DFT results

compound & space group & case & method & result & observed \\
\hline
Al$_{0.9375}$Ga$_{0.0625}$As$_{0.1875}$P$_{0.8125}$/Al$_{x}$Ga$_{1-x}$P (x = 0.5625), pseudomorphic on GaP(001) & - & - & HSE06 with spin–orbit coupling & electron barrier from the first layer into the second 0.232 eV; hole barrier from the first layer into the second -0.048 eV; computed first layer's gap 2.027 eV; computed second layer's gap 2.211 eV & - \\
Ta4Ga2C & Pbam & (100) surface, 10.8 Å film & r²SCAN+SOC & surface energy 2.69 J/m2 & - \\
orthorhombic FeCs$_{3}$Se$_{3}$ & Cmce & - & r²SCAN+rVV10 & electron density of states mass 12 m_e; effective density of conduction states at 300 K 1e+21 per cm³; distance to the next conduction band of its spin 0.00 eV; hole mass 6.1 m_e; hole density of states mass 4.8 m_e; effective density of valence states at 300 K 2.7e+20 per cm³ & - \\
rhombohedral In$_{4}$P$_{3}$Sb & R3m & neutral vacant P site (Va$_{\mathrm{P}}$) (site 3 of 3), 32-atom cell & HSE06 & computed gap between filled and empty levels 0.000 eV & - \\
tetragonal ZnNiGe & I4/mmm & - & r2SCAN & mean Bader basin volume (Ni) 12.9 Å³; mean Bader basin volume (Zn) 14.6 Å³; mean Bader basin volume (Ge) 16.4 Å³ & - \\
monoclinic NaSi & C2/c & - & r2SCAN & mean electron mass 0.44 m_e & - \\
Hf2ZrPt4Sb4 & I-42m & C on Sb's site, site 4e at 0 0 0.27 & r²SCAN with HSE06 band edges & zero phonon line (electron capture at charge 0) 0.81 eV; relaxation energy (electron capture at charge 0) 0.28 eV; mean phonon energy (electron capture at charge 0) 12 meV; lower bound on the Huang Rhys factor (electron capture at charge 0) 23.5; classical barrier to nonradiative capture (electron capture at charge 0) 0.24 eV; emission peak if radiative (electron capture at charge 0) 0.52 eV & - \\
trigonal Ru$_{3}$Sr$_{5}$ & P$\bar{3}$ & - & r2SCAN & volume 44.4 Å³/atom & - \\
monoclinic AlAgTeSe & Cc & (11$\bar{1}$) face, top layer Se, then Al, from the bulk band edges & r²SCAN+rVV10 & surface electron affinity 3.98 eV & - \\
orthorhombic YLa$_{14}$Ba & Amm2 & - & r2SCAN & states at the Fermi level 1.01 per eV per atom & - \\
HfMn2Si2 & I4/mmm & - & PBEsol & electron phonon coupling lambda (carriers by spin, minority) 0.21; transport electron phonon coupling (carriers by spin, minority) 0.22 & - \\
orthorhombic AlO$_{3}$H$_{3}$ & P2$_{1}$2$_{1}$2$_{1}$ & - & the RPA on formation and cohesion (on r²SCAN's orbitals) & formation energy by the RPA -1.90 eV per atom; cohesive energy by the RPA 4.41 eV per atom & AlO3H3 (P21/c): cohesive energy = 716.42 kcal/mol (enthalpy of atomisation at 298.15 K); Al2O3(H2O)3 (gibbsite, P21/c): formation enthalpy = -2586.7 kJ/mol (298 K) \\